{"formula": "Ti2IrSi5", "sg": "C222, No. 21", "xc": "HISS+SOC", "density of states within about 0.2 eV of the Fermi energy [states/eV per atom]": 0.343}